Computed values

1. rhombohedral Ni3C: r2SCAN meta-GGA per cent change in a-axis length for a unit-cell volume change of 1 per cent 0.33, percentage change in lattice constant c for a volume change of 1% 0.34
2. Lu2SiO5 (space group P21/c): r2SCAN meta-GGA per cent change in a-axis length for a unit-cell volume change of 1 per cent 0.42, percent change in lattice parameter b per 1% change in volume -0.04, percentage change in lattice constant c for a volume change of 1% 0.42
3. CuFeO(PO4) (space group Pnma, no. 62): r²SCAN+U per cent change in a-axis length for a unit-cell volume change of 1 per cent 0.64, percent change in lattice parameter b per 1% change in volume 0.17, percentage change in lattice constant c for a volume change of 1% 0.19
4. AgIn(SeO4)2 (space group C2/m): r2SCAN meta-GGA per cent change in a-axis length for a unit-cell volume change of 1 per cent 0.47, percent change in lattice parameter b per 1% change in volume 0.04, percentage change in lattice constant c for a volume change of 1% 0.47